Computed values

With SCAN+rVV10, we obtain for Na$_3$Hg$_2$In$_3$Te$_8$ [No. 81] a theoretical E$_g$ of 0.65 eV.
Calculations on GaSeCl [Pmn21] with hybrid DFT (HSE06) yield a theoretical E$_g$ of 3.84 eV.